At the LAK level, alpha-CsCl shows a volume of the conventional unit cell of 70.62 Å³ and a number of atoms in the cell of 2.

At the r2SCAN level, CsCdScSe₃ (space group Cmcm) shows a cell volume V (24 atoms) of 720.7 Å³.

At the PBE level, MnRhSb (space group P4/nmm) shows a cell volume V of 106.2 Å³, a number of formula units Z of 2 and a volume per atom of 17.70 Å³.

According to PBEsol, Hf3NbN (space group Pm-3m) has a unit cell volume (Z = 1) of 85.37 Å³.

According to r2SCAN, Tm₃Pd₄Ge₄ (space group Immm) has a unit-cell volume of 398.9 Å³, a number of atoms in the cell of 22 and a volume per atom of 18.13 Å³.

According to r2SCAN+U, Mn₄Al₂B₄O₁₂Te (space group I-42m) has a unit cell volume of 555.2 Å³ and a number of atoms in the cell of 46.

At the vdW-DF3-opt2 level, HoMg₂Au₄ (space group I4/mmm) shows a unit cell volume (14 atoms) of 266.8 Å³ and a volume per atom of 19.06 Å³.

At the r2SCAN level, WCr₄Al (space group F-43m) shows a unit-cell volume (24 atoms) of 303.6 Å³ and a volume per atom of 12.65 Å³.

According to PBEsol, gamma-TeO₂ has a unit cell volume of 179.3 Å³, a number of formula units Z of 4 and a volume per atom of 14.94 Å³.

At the PBEsol level, CaCoAuGe₂ (space group I-4m2) shows a unit cell volume of 178.4 Å³ and a number of formula units Z of 2.

According to SevenNet-0 (machine-learned potential), CaBi₂TiO₆ (space group R3) has a cell volume (hexagonal axes) of 435.2 Å³ and a number of atoms in the cell of 30.

According to PET-MAD-S 1.6 (machine-learned potential), HfZr₂CN₂ (space group Imm2) has a conventional cell volume (12 atoms) of 147.5 Å³.

According to PBEsol, Al₃SbAs₂ (space group I-4m2) has a unit cell volume (Z = 2) of 298.4 Å³ and a volume per atom of 24.86 Å³.

At the CHGNet 0.3.0 (machine-learned potential) level, AuAgCl₆ (space group R-3) shows a unit-cell volume (hexagonal axes) of 586.7 Å³ and a number of formula units Z of 3.

According to r2SCAN+rVV10, Li₃Y₃ZrTe₈ (space group R-3m) has a unit cell volume (hexagonal axes, 45 atoms) of 1332 Å³.

At the r2SCAN level, CaSi₂ (space group P4₃32) shows a volume of the unit cell (12 atoms) of 256.8 Å³ and a volume per atom of 21.40 Å³.

According to MACE-MPA-0 (machine-learned potential), Nb₄Co₄SiGe₃ (space group P-43m) has a unit cell volume of 187.6 Å³ and a number of formula units Z of 1.

According to PBE, Nb₄O₅S₅ (space group P-1) has a unit cell volume (Z = 1) of 331.2 Å³ and a volume per atom of 23.66 Å³.

At the WC level, BaAgIn₂ (space group R3m) shows a unit-cell volume (hexagonal axes, 12 atoms) of 357.7 Å³.

At the LDA level, Mn₆GaAgN₂ (space group Fm-3m) shows a unit-cell volume of 409.9 Å³ and a number of formula units Z of 4.

According to PET-MAD-S 1.6 (machine-learned potential), KCNSe (space group P2₁/c) has a unit-cell volume of 394.6 Å³ and a number of atoms in the cell of 16.

At the PBE level, HfZrTa₂Nb₂N₆ (space group Cm) shows a unit cell volume of 266.3 Å³ and a number of atoms in the cell of 24.

At the r2SCAN level, Nb₄N₅ (space group I-4m2) shows a unit cell volume (18 atoms) of 189.5 Å³ and a volume per atom of 10.53 Å³.

At the r2SCAN level, CaPd₂GeAs (space group Fmm2) shows a cell volume V (Z = 4) of 375.8 Å³.